- Pb6CdTeO10(1 1 0) slab (C222_1, #20), terminated by Pb over a half layer of Pb2O2 and O, from the bulk band edges: r2SCAN surface ionization energy 5.24 eV